DFT results

## Al5P3Se3 (Pmm2), free carriers (electrons)
r2SCAN + spin-orbit coupling results
maximum power factor per unit relaxation time (PF/τ) for Seebeck magnitudes ≥ 100 μV/K at room temperature: 4.9 ×10¹⁰ W/(m K² s)
maximum power factor per unit relaxation time (PF/τ) for Seebeck magnitudes ≥ 100 μV/K at 600 K: 19 ×10¹⁰ W/(m K² s)

## IrSbBr6 (C2)
r2SCAN+rVV10 results
EFG Vzz (Sb): 5.64 ×10²¹ V/m²
EFG asymmetry parameter η at the Sb site: 0.10
magnitude of e²qQ/h at the Sb site: 74.1 MHz
highest Sb NQR frequency: 22.2 MHz

## Ga3Ho6Ni13 (Cmcm)
r²SCAN results
G-modulus: 59 GPa
E-modulus: 152 GPa

## Ba2InHfO6 (Fm-3m)
r²SCAN results
ε2 at 3 eV excluding the intraband (Drude) term: 0.04
ε2 at 5 eV excluding the intraband (Drude) term: 0.00

## C14H15BrN2O2 (C2)
r2SCAN+rVV10 results
2p-projected electron count per N site in the occupied bands: 3.4
occupied N 2p band center relative to the valence band maximum: -5.42 eV
4p-projected electron count per Br site in the occupied bands: 5.0
occupied Br 4p band center relative to the valence band maximum: -2.61 eV

## AgPt2Sc3 (P4/mmm)
r²SCAN results
formation energy per atom: -1.00 eV per atom

## Au2CaGa3 (C2/m)
r²SCAN results
average Bader volume of Ca: 13.5 Å3
average Bader volume of Au: 26.2 Å3
average Bader volume of Ga: 17.1 Å3

## AuHfNaO3 (Cm)
r²SCAN results
formation energy per atom: -2.29 eV per atom